{"compound": "Sc6CuP2", "space_group": "P-62m", "method": "r²SCAN", "site-projected magnetic moment of Cu [μ_B]": 0.10}